r²SCAN+rVV10 predicts that Se2SiTeY4 in No. 10 has a bulk modulus of 74 GPa.

r²SCAN+rVV10 gives La2Y2O in P4/mmm a bulk modulus of 56 GPa.

r²SCAN predicts that FeRh6Zn in P4/mmm has a bulk modulus of 237 GPa.

SevenNet-0 (machine-learned potential) predicts that Mo8Pd in I4/mmm has a bulk modulus of 238 GPa.

r²SCAN gives the barium zinc nitride Ba2ZnN2 in No. 139 a bulk modulus of 58 GPa.

r²SCAN gives Sr6Y2Ga4O15 in C2 a bulk modulus of 94 GPa.

r²SCAN predicts that the zirconium niobium germanide Zr2NbGe2 in No. 127 has a bulk modulus of 150 GPa.

r²SCAN gives Au6Zn8Ge in R-3 a bulk modulus of 108 GPa.

PET-OMAD-S (machine-learned potential) gives intermetallic TiIr2In in No. 139 a bulk modulus of 220 GPa.

r²SCAN predicts that Ir3S2Te4 in No. 12 has a bulk modulus of 106 GPa.

AM05 predicts that KNa3Te2 in P-4m2 has a bulk modulus of 19 GPa.

r²SCAN predicts that intermetallic Sr2Ag6In in No. 164 has a bulk modulus of 58 GPa.